Compound  Symmetry  Theory  Remark  Total magnetic moment per atom [Bohr magnetons per atom]
Pd2Co3In3  P-62m  PBEsol  -  0.49
monoclinic ScP₅  P2₁/m, #11  r²SCAN  -  0.00
Rb2CrF5  P4/mmm  r2SCAN+rVV10  -  0.00
UNi4Zn  F-43m  r²SCAN  -  0.00
rhombohedral Nb₃Co₂Mo₂  R3̄m, #166  r2SCAN+rVV10  -  0.56
monoclinic La₆Ni₃Cu  P2₁/m, #11  r²SCAN  -  0.06
tetragonal vanadyl molybdate (VMoO₅)  P4/n, #85  HSE06+D3  D3 may have made this false; in its own antiferromagnetic order  0.00
rhombohedral NiRhF₆  R3̄, #148  r²SCAN  -  0.38
infinite-layer LaNiO₂  -  PBEsol  doubtful  0.03
hexagonal InZr₃N₅  P6₃/mmc, #194  r²SCAN  -  0.00
rhombohedral Ti₂V₃W₂  R3̄m, #166  r²SCAN  -  0.00
rhombohedral Cs₈H₃S  R3̄m, #166  r²SCAN  -  0.06
hexagonal Ti₃In₃Al₂  P6̄2m, #189  r²SCAN  -  0.00
Na3AlCr2S6  C2/m  r²SCAN  -  0.50
Gd2Zr2O7  Fd-3m  r²SCAN  -  0.00
monoclinic Na₂PbNpCl₈  P2/m, #10  r2SCAN+U  -  0.25